Simulation summary

At the DFT-PBEsol level, Ti2TaNbC4 [#10] shows a cell volume V of 83.65 Å³, a number of formula units Z of 1 and a volume per atom of 10.46 Å³.